DFT results

When monoclinic ordered Hf0.5Ti0.5Te2 (P2/m, #10) is calculated with PBEsol+DMFT, the γ is 2.715 mJ/(mol K²).